First-principles data

| formula | symmetry | theory | remark | result |
|---|---|---|---|---|
| TiS$_2$ (titanium(IV) sulfide) | P$\bar{3}$m1 | PBE+D3(BJ) | - | conventional cell volume (Z = 1) 53.90 Å³ |
| HgGa$_4$Sb$_4$Te | R3m | DFT-PBEsol | - | conventional cell volume (hexagonal axes, 30 atoms) 888.9 Å³; volume per atom 29.63 Å³ |
| HgTe (mercuric telluride) | P6$_3$/mmc | optPBE-vdW | - | conventional cell volume 150.7 Å³; number of formula units Z 2 |
| Cu$_2$O (copper(I) oxide) | Pn$\bar{3}$m | DFT-r2SCAN | - | conventional cell volume 76.56 Å³; number of atoms in the cell 6 |
| Ru2SiGe3 | P3m1 | DFT-PBEsol | - | conventional cell volume 98.93 Å³; number of atoms in the cell 6 |
| rock-salt barium monoxide | - | rigid-ion Morse (force field) | - | conventional cell volume (Z = 4) 166.5 Å³ |
| Sr$_2$Sn$_2$Bi | Cmmm | DFT-PBEsol | - | conventional cell volume 325.1 Å³; number of formula units Z 2 |
| Ca$_2$InPN$_4$ | P2$_1$ | DFT-r2SCAN | - | conventional cell volume (16 atoms) 216.6 Å³ |
| Sr$_2$RuVO$_6$ | Fm$\bar{3}$m | DFT-r2SCAN | - | conventional cell volume 466.4 Å³; number of formula units Z 4 |
| BaSrHgAs2 | P3m1 | PET-MAD-S 1.6 (machine-learned potential) | - | conventional cell volume 154.1 Å³; number of formula units Z 1 |
| Cs4TeSe5 | Cm | DFT-r2SCAN | - | conventional cell volume 796.9 Å³; number of formula units Z 2 |
| HfTiW$_2$O$_8$ | Cm | PET-OMAD-S+D3(BJ) (machine-learned potential) | - | conventional cell volume 302.6 Å³; number of formula units Z 2 |
| AuInSb$_2$ | P4mm | MACE-MPA-0 (machine-learned potential) | doubtful: it relaxed to a cell whose proportions differ from the given one's by over 8% | conventional cell volume 98.82 Å³; number of atoms in the cell 4; volume per atom 24.70 Å³ |
| In2S2Se | R-3m | r²SCAN+D3(BJ) | - | conventional cell volume (hexagonal axes, 15 atoms) 349.8 Å³ |
| Sb$_2$TeS$_2$ | R$\bar{3}$m | HSE06+D3 | - | conventional cell volume (hexagonal axes, 15 atoms) 383.4 Å³ |
| InGa$_2$Al$_3$N$_6$ | P3m1 | optB88-vdW | - | conventional cell volume (12 atoms) 143.1 Å³ |
| YIrGe$_2$ | Immm | DFT-r2SCAN | - | conventional cell volume 606.1 Å³; number of atoms in the cell 32 |
| WMo | Cmmm | DFT-r2SCAN | - | conventional cell volume 63.11 Å³; number of formula units Z 2; volume per atom 15.78 Å³ |
| Ti$_4$MoCu$_3$ | P4mm | DFT-HSE06 | - | conventional cell volume 117.3 Å³; number of atoms in the cell 8 |
| AlSe (aluminum monoselenide) | Pnnm | DFT-PBEsol | - | conventional cell volume 209.3 Å³; number of formula units Z 4 |
| La$_3$Sn$_2$Ge$_2$ | Immm | DFT-r2SCAN | - | conventional cell volume 400.7 Å³; number of formula units Z 2; volume per atom 28.62 Å³ |
| CdCo3Mn4O12 | Im-3 | PBE+U | - | conventional cell volume (Z = 2) 408.4 Å³ |
| ZrMo$_3$S$_2$Te$_6$ | P3m1 | r²SCAN+rVV10 | - | conventional cell volume 294.0 Å³; number of formula units Z 1 |
| MgPtAl | Pnma | DFT-r2SCAN | - | conventional cell volume 201.5 Å³; number of formula units Z 4 |